Computed values

DFT-PBEsol predicts that YSc6Se8 [Fm-3m, cubic] (wavelength: 633, thickness: 10) has a b* of -14, a chroma in the L*a*b* color space of 15, a planar-surface αs of 54 %, a light transmittance τv of a layer of thickness 10 nm under daylight illumination of 68 %, a hyperbolic window width ΔE of 0.00 eV and a difference in %R between polarizations (λ = 633 nm) of 0 points.